Computed values

| compound | space group | method | remark | total magnetic moment per formula unit [μB] |
|---|---|---|---|---|
| LaMn2CAs | Cmcm | DFT-r2SCAN | - | 0.00 |
| MoReTe4 | P-6m2 | DFT-PBE | - | 0.00 |
| ZrVF6 | I4/mmm | rSCAN | - | 0.00 |
| CaNpO4 (calcium neptunate) | C2/m | DFT-r2SCAN | - | 1.00 |
| VS2 (vanadium(IV) sulfide) | Pa-3 | AM05 | another spin order may be lower | 1.39 |
| Co2NiSn | P4/mmm | DFT (LDA) | another spin order may be lower | 1.98 |
| CrSbO4 (chromium antimonate) | Cmcm | DFT-r2SCAN | not the ground state | 3.0 |
| DyGa2Te2 | P-3m1 | DFT-r2SCAN | 4f moments left out | 0.00 |
| Pt2Al2Si | P-3m1 | rev-vdW-DF2 | - | 0.00 |
| K2BaI4 | I-42d | DFT-r2SCAN | - | 0.00 |
| NbV2Si | P4_2/mmc | DFT-r2SCAN | the magnetic order is undecided | 0.00 |
| Sc3Hf2Si3 | Cmcm | DFT-r2SCAN | - | 0.00 |
| Pb3SnSe3I2 | P3m1 | r²SCAN+rVV10 | - | 0.00 |
| D03-ordered Fe3Be | - | DFT-r2SCAN | - | 7.62 |
| ScLaCrGa6 | F-43m | DFT-PBE | another spin order may be lower | 1.75 |
| Cs2Pa2NpSe6 | C2/m | r²SCAN+rVV10 | - | 0.00 |